Simulation summary

We ran DFT (r2SCAN) on Rh$_2$Pt$_8$Sn [No. 12] and found that its magnetic polarization J is 0.22 T and its spin polarisation at the Fermi level is -9 %.